Calculated properties

When Te at the Se position (Te_Se) in SSeZr (#74) (sublattice concentration 1/8) is calculated with MACE-MPA-0 (machine-learned potential), the substitution energy is 0.72 eV.
When Mn at the Ti position (Mn_Ti) in CNNbTi (#160) (sublattice concentration 1/7) is calculated with SevenNet-0 (machine-learned potential), the substitution energy is 3.07 eV.
We ran DFT (LDA) on Sb at the Si position (Sb_Si) (site 1 of 3) in ordered Sn0.25Si0.75O2 (#47) (sublattice concentration 1/9) (remark: doubtful: it includes the strain energy of another functional's geometry) and found that its substitution energy is 7.65 eV.
When N substituting for O (site 3 of 3) in Nb2O5 (Pbam) (1 in 20) is calculated with DFT-PBEsol, the substitution energy is 4.97 eV.